Computed values

compound; space group; case; method; result
In5P4Sb; I-4; -; GFN1-xTB (tight binding); lowest optical phonon at the zone centre (negative if imaginary) 41.69 cm⁻¹
rhombohedral Ta2CTe2; R-3m; with the lattice vectors of Ta2CSe2; rVV10; lowest optical phonon at the zone centre (negative if imaginary) 88.95 cm⁻¹
Ca2Sc2Si2O; I4/mmm; -; SevenNet-l3i5 (machine-learned potential); lowest optical phonon at the zone centre (negative if imaginary) 126.3 cm⁻¹
monoclinic LiNb3O8; P21/c; -; DFT-PBEsol; "lowest optical phonon at the zone centre (negative if imaginary) 58.44 cm⁻¹; mean electronic relative permittivity 5.683; long-wavelength refractive index (mean over directions) 2.384"